Q: What does r2SCAN give for GdSn (Pm-3m)?
A: The unit cell volume (Z = 1) is 55.04 Å³.

Task: estimate the PBE+D3 result for orthorhombic GeS2 (Fdd2).
Answer: cell volume V (Z = 24) 1814 Å³

Task: estimate the rVV10 result for NbSnPtS6 (R3).
Answer: unit cell volume (hexagonal axes, 27 atoms) 594.7 Å³

Q: What does Tersoff (force field) give for ZnO (F-43m)?
A: The unit-cell volume (Z = 4) is 94.33 Å³.